DFT (LDA) run on Cd2SnO4 [C2/m, monoclinic] finished: energy relative to the Pbam phase = 86.90 meV per atom